Calculated properties

Calculations on Hg2SnSiP4 [I-4, no. 82] (at 300 K) with r2SCAN meta-GGA yield a frequency at 50% cumulative lattice thermal conductivity for 100 nm grains of 42 cm^-1 and a frequency at 90% cumulative lattice thermal conductivity for 100 nm grains of 184 cm^-1.
Calculations on half-Heusler ScNiSb (at 300 K) with r2SCAN meta-GGA yield a frequency at 50% cumulative lattice thermal conductivity for 100 nm grains of 100 cm^-1 and a frequency at 90% cumulative lattice thermal conductivity for 100 nm grains of 148 cm^-1.
With r2SCAN meta-GGA, we obtain for La3O3S [R-3, no. 148] (at 600 K) a frequency at 50% cumulative lattice thermal conductivity for 100 nm grains of 62 cm^-1 and a frequency at 90% cumulative lattice thermal conductivity for 100 nm grains of 125 cm^-1.
With r2SCAN meta-GGA, we obtain for LaHfNbO6 [P-31c, no. 163] (at 300 K) a frequency at 50% cumulative lattice thermal conductivity for 100 nm grains of 60 cm^-1 and a frequency at 90% cumulative lattice thermal conductivity for 100 nm grains of 235 cm^-1.
Calculations on AgSn4(PO4)6 [P-1, no. 2] (at 300 K) with r2SCAN meta-GGA yield a frequency at 50% cumulative lattice thermal conductivity for 100 nm grains of 56 cm^-1.
With r2SCAN meta-GGA, we obtain for LiRhS2 [P-3m1, no. 164] (at 300 K) a frequency at 50% cumulative lattice thermal conductivity for 100 nm grains of 122 cm^-1 and a frequency at 90% cumulative lattice thermal conductivity for 100 nm grains of 191 cm^-1.
With r2SCAN+rVV10, we obtain for Ba5In4Te4S7 [Imm2, no. 44] (at 300 K) a frequency at 50% cumulative lattice thermal conductivity for 100 nm grains of 41 cm^-1 and a frequency at 90% cumulative lattice thermal conductivity for 100 nm grains of 103 cm^-1.
Calculations on VCl3 [P-1, no. 2] (at 300 K) with r2SCAN+U+rVV10 yield a frequency at 50% cumulative lattice thermal conductivity for 100 nm grains of 62 cm^-1 and a frequency at 90% cumulative lattice thermal conductivity for 100 nm grains of 146 cm^-1.
With r2SCAN meta-GGA, we obtain for TlSe-type KInS2 (at 300 K) a frequency at 50% cumulative lattice thermal conductivity for 100 nm grains of 60 cm^-1 and a frequency at 90% cumulative lattice thermal conductivity for 100 nm grains of 133 cm^-1.
Calculations on AlPSe [C2/m, no. 12] (at 600 K) with r2SCAN+rVV10 yield a frequency at 50% cumulative lattice thermal conductivity for 100 nm grains of 74 cm^-1 and a frequency at 90% cumulative lattice thermal conductivity for 100 nm grains of 162 cm^-1.
With r2SCAN meta-GGA, we obtain for Gd7YO12 [I212121, no. 24] (at 600 K) a frequency at 50% cumulative lattice thermal conductivity for 100 nm grains of 56 cm^-1 and a frequency at 90% cumulative lattice thermal conductivity for 100 nm grains of 121 cm^-1.
With r2SCAN meta-GGA, we obtain for MnGa2S4 [P-42m, no. 111] (at 300 K) a frequency at 50% cumulative lattice thermal conductivity for 100 nm grains of 68 cm^-1 and a frequency at 90% cumulative lattice thermal conductivity for 100 nm grains of 122 cm^-1.
With r2SCAN meta-GGA, we obtain for ZnMnGa4S8 [P-4, no. 81] (at 600 K) a frequency at 50% cumulative lattice thermal conductivity for 100 nm grains of 56 cm^-1 and a frequency at 90% cumulative lattice thermal conductivity for 100 nm grains of 92 cm^-1.
With r2SCAN meta-GGA, we obtain for CuZrNS [R-3m, no. 166] (at 300 K) a frequency at 50% cumulative lattice thermal conductivity for 100 nm grains of 103 cm^-1 and a frequency at 90% cumulative lattice thermal conductivity for 100 nm grains of 448 cm^-1.
With r2SCAN meta-GGA, we obtain for NaSrRhH6 [F-43m, no. 216] (at 300 K) a frequency at 50% cumulative lattice thermal conductivity for 100 nm grains of 69 cm^-1.
Calculations on Zn2SeS [R3m, no. 160] (at 300 K) with r2SCAN meta-GGA yield a frequency at 50% cumulative lattice thermal conductivity for 100 nm grains of 65 cm^-1 and a frequency at 90% cumulative lattice thermal conductivity for 100 nm grains of 119 cm^-1.
With r2SCAN meta-GGA, we obtain for GdAlO3 [R-3c, no. 167] (at 600 K) a frequency at 50% cumulative lattice thermal conductivity for 100 nm grains of 291 cm^-1 and a frequency at 90% cumulative lattice thermal conductivity for 100 nm grains of 587 cm^-1.
Calculations on MgZnGeO4 [P4122] (at 600 K) with r2SCAN meta-GGA yield a frequency at 50% cumulative lattice thermal conductivity for 100 nm grains of 88 cm^-1 and a frequency at 90% cumulative lattice thermal conductivity for 100 nm grains of 228 cm^-1.
With r2SCAN meta-GGA, we obtain for Tb2Cu(SO4)2(OH)4 [P21/c, no. 14] (at 300 K) a frequency at 50% cumulative lattice thermal conductivity for 100 nm grains of 54 cm^-1 and a frequency at 90% cumulative lattice thermal conductivity for 100 nm grains of 141 cm^-1.
With r2SCAN meta-GGA, we obtain for LaBiO2Se [P21/m, no. 11] (at 600 K) a frequency at 50% cumulative lattice thermal conductivity for 100 nm grains of 50 cm^-1 and a frequency at 90% cumulative lattice thermal conductivity for 100 nm grains of 332 cm^-1.
Calculations on BiScO3 [Pnma, no. 62] (at 300 K) with r2SCAN meta-GGA yield a frequency at 50% cumulative lattice thermal conductivity for 100 nm grains of 73 cm^-1 and a frequency at 90% cumulative lattice thermal conductivity for 100 nm grains of 286 cm^-1.
With r2SCAN meta-GGA, we obtain for CaPO3 [P21/c, no. 14] (at 300 K) a frequency at 50% cumulative lattice thermal conductivity for 100 nm grains of 66 cm^-1 and a frequency at 90% cumulative lattice thermal conductivity for 100 nm grains of 165 cm^-1.
Calculations on Mg6HfO8 [Fm-3m, no. 225] (at 600 K) with r2SCAN meta-GGA yield a frequency at 50% cumulative lattice thermal conductivity for 100 nm grains of 99 cm^-1 and a frequency at 90% cumulative lattice thermal conductivity for 100 nm grains of 294 cm^-1.
Calculations on GeSi2Se6 [C2/c] (at 600 K) with r2SCAN+rVV10 yield a frequency at 50% cumulative lattice thermal conductivity for 100 nm grains of 35 cm^-1 and a frequency at 90% cumulative lattice thermal conductivity for 100 nm grains of 128 cm^-1.